{"compound": "monoclinic zinc metavanadate (10-1)/cubic lithium chloride (100) junction", "method": "r2SCAN+rVV10", "work of separation [J/m²]": 0.350, "shortest distance across [Å]": 2.01, "interface dipole [eV]": 0.583}
{"compound": "cubic NdMg2 (100)/tetragonal iron trigallide (001) junction", "method": "r2SCAN+rVV10", "remark": "this method failed a lab check: work of separation", "work of separation [J/m²]": 2.86}